Calculated properties

r2SCAN gives ErYAl$_2$O$_6$ (Pmc2$_1$) a r2SCAN work of adhesion to Al(001) of 1.14 J/m2, a γ$_{int}$ with Al(001) (r2SCAN) of 1.77 J/m2 and a wetting ratio W$_{ad}$/2γ with Al(001) (r²SCAN) of 0.53.